crystal, symmetry, functional, result
CsBaBr3, Cmcm, r²SCAN, conventional cell volume 874.4 Å³; number of formula units Z 4
antifluorite Be2B, Fm-3m, LAK, unit cell volume 95.52 Å³; number of formula units Z 4